DFT results

r2SCAN+rVV10 predicts that LiSr2YTe4 (P2/m) has a unit cell volume (8 atoms) of 261.4 Å³.

r2SCAN meta-GGA gives LiNiFeO<sub>3</sub> (R3m, rhombohedral) a unit cell volume (hexagonal axes) of 171.7 Å³ and a number of formula units Z of 3.